Fr<sub>3</sub>HCl<sub>2</sub> (No. 164) | PET-MAD-S 1.6+D3(BJ) (machine-learned potential) | unit cell volume: 232.5 Å³ | number of atoms in the cell: 6 | volume per atom: 38.75 Å³
indium phosphide (InP) (No. 140) | MACE-MPA-0 (machine-learned potential) | cell volume (16 atoms): 342.4 Å³